First-principles data

Compound; Space group; Theory; Remark; Result
YIr2Al9; I41/amd; r2SCAN; -; "density of states at the Fermi level with spin-orbit coupling 0.36 per eV per atom; cohesive energy E_c including the spin-orbit interaction 4.69 eV/atom"
orthorhombic GePdY; Imm2; r2SCAN; metallic, and in good metals electrons carry most of the heat; "Pugh's ratio B/G 2.10; longitudinal acoustic velocity 4.82 km/s; shear wave velocity 2.60 km/s; Debye-averaged speed of sound 2.90 km/s; characteristic Debye temperature Θ 321 K; κ_min 0.77 W/m·K"
Sc3SiTe2; P-3m1; r2SCAN; -; net magnetization 0.0 μB per atom
AlVO4; F-43m; LDA; without LO-TO splitting; highest Γ-point phonon frequency 1051 1/cm
orthorhombic cesium hydroxide (CsOH); Cmc2_1; PBE; -; calculated smallest valence-to-conduction band separation at the same k-point 3.59 eV
monoclinic MnPb4Sn11Te16; Cm; HSE06; -; calculated band gap 0.3 eV
orthorhombic MnO3Pr; -; r2SCAN+U; -; DOS(E_F) 0.034 per eV per atom
bilayer with MoSeS on top of Cu2WS4; -; r2SCAN+rVV10 with HSE06 band edges; -; CBO (MoSeS − Cu2WS4) -0.498 eV
InGeSe3; P-31m; r2SCAN+rVV10; -; "lattice vibrational free energy at 50 K 27 meV/atom; lattice vibrational free energy at 100 K 21 meV/atom; lattice vibrational free energy at 200 K -2 meV/atom; lattice vibrational free energy at 298 K -36 meV/atom; lattice vibrational free energy at 600 K -183 meV/atom; lattice vibrational free energy at 1000 K -439 meV/atom"
monoclinic ordered Sr0.25Ca0.75SnO3; Pm; r2SCAN; -; low-frequency dielectric constant 16
trigonal AlGeHSr; P3m1; r2SCAN; -; "EFG V_zz (H) 0.46 ×10²¹ V/m²; EFG asymmetry parameter η at the H site 0.00; magnitude of the H quadrupole coupling constant 0.032 MHz; highest NQR transition frequency for H 0.024 MHz"
trigonal Ga7HLiN7; P3m1; HSE06; -; E_form -0.5 eV/atom